{"compound": "ScBa₂Cu₃O₇", "space_group": "Pmmm, no. 47", "method": "PBE", "unit cell volume [Å³]": 175.3, "number of formula units Z": 1}
{"compound": "rock salt scandium arsenide", "method": "PBE", "volume of the unit cell (Z = 4) [Å³]": 164.9}
{"compound": "ZnSiPAs", "space_group": "R3m", "method": "PET-MAD-S 1.6 (machine-learned potential)", "unit cell volume (hexagonal axes) [Å³]": 244.8, "number of atoms in the cell": 12}
{"compound": "LiYRhSb", "space_group": "F-43m, no. 216", "method": "AM05", "cell volume [Å³]": 282.8, "number of atoms in the cell": 16}
{"compound": "LaThN₂", "space_group": "R-3m, no. 166", "method": "r2SCAN", "cell volume (hexagonal axes) [Å³]": 215.0, "number of formula units Z": 3}
{"compound": "AgCoF₃", "space_group": "Cmmm, no. 65", "method": "r²SCAN+U", "unit cell volume [Å³]": 122.8, "number of atoms in the cell": 10}
{"compound": "HgZn₂S₂Se", "space_group": "R3m, no. 160", "method": "PBEsol", "volume of the unit cell (hexagonal axes, Z = 3) [Å³]": 397.7}
{"compound": "chalcopyrite copper gallium diselenide", "space_group": "I-42d, no. 122", "method": "r2SCAN", "cell volume [Å³]": 348.8, "number of formula units Z": 4, "volume per atom [Å³]": 21.80}
{"compound": "GdAs₃₁Te₁₆Se₃₂", "space_group": "Cm, no. 8", "method": "r²SCAN+rVV10", "unit cell volume [Å³]": 4181, "number of atoms in the cell": 160}
{"compound": "ordered YbNi₂As₀.₅P₁.₅", "space_group": "Amm2, no. 38", "method": "HISS", "unit-cell volume [Å³]": 284.9, "number of atoms in the cell": 20}
{"compound": "CuPtS₂", "space_group": "P-4m2, no. 115", "method": "r²SCAN+rVV10", "conventional cell volume [Å³]": 425.3, "number of formula units Z": 6, "volume per atom [Å³]": 17.72}
{"compound": "Nb₂CN", "space_group": "I-42m, no. 121", "method": "r2SCAN", "volume of the conventional unit cell (Z = 8) [Å³]": 352.0}